Q: What does r²SCAN+U give for GaCo4LiO8 in R-3m, #166?
A: The unit-cell volume (hexagonal axes, Z = 6) is 767.8 Å³.

Q: What does AM05 give for HfCu2Rb2S4 in C222, #21?
A: The conventional cell volume (18 atoms) is 425.4 Å³.

Task: estimate the PBE+U result for MnK3Cs3O4 in P63mc, #186.
Answer: volume of the unit cell 517.9 Å³ and number of atoms in the cell 22

Q: What does DFT (LDA) give for MnCoB2 in I-4m2?
A: The unit cell volume (16 atoms) is 122.5 Å³.

Q: What does MACE-MPA-0 (machine-learned potential) give for Ga2SbAs in P3m1?
A: The unit-cell volume is 107.4 Å³ and the number of formula units Z is 1.

Q: What does MACE-MPA-0 (machine-learned potential) give for Cu4Fe3 in R3, #146?
A: The unit cell volume (hexagonal axes) is 251.7 Å³ and the number of atoms in the cell is 21.

Task: estimate the DFT-PBEsol result for IrMn2O4 in Cmmm, #65.
Answer: unit cell volume (Z = 2) 152.4 Å³

Q: What does r²SCAN+rVV10 give for Ba2BN2Br in R-3m?
A: The unit-cell volume (hexagonal axes) is 451.3 Å³ and the number of formula units Z is 3.

Q: What does DFT (r2SCAN) give for Pt2Y5 in C2/c, #15?
A: The unit cell volume (28 atoms) is 764.4 Å³.

Task: estimate the DFT (r2SCAN) result for Rh4MgGe6 in I-42m, #121.
Answer: cell volume V (22 atoms) 375.2 Å³

Task: estimate the DFT (LDA) result for Cu3InO2 in Cmce, #64.
Answer: unit cell volume (Z = 4) 361.7 Å³ and volume per atom 15.07 Å³

Task: estimate the r²SCAN+rVV10 result for TaHg2OF4 in P-1, #2.
Answer: volume of the conventional unit cell (Z = 2) 273.0 Å³

Q: What does DFT-PBEsol give for Ge3Sn in Pmn21, #31?
A: The unit-cell volume is 204.9 Å³ and the number of formula units Z is 2.

Task: estimate the DFT-PBE result for KClO4 in P-4.
Answer: volume of the conventional unit cell (18 atoms) 306.7 Å³ and volume per atom 17.04 Å³

Q: What does DFT-PBEsol give for InB3P4 in P-4m2, #115?
A: The cell volume (Z = 1) is 114.3 Å³ and the volume per atom is 14.29 Å³.

Task: estimate the rVV10 result for Ge2H2Cl4 in P21/c, #14.
Answer: volume of the conventional unit cell (16 atoms) 363.8 Å³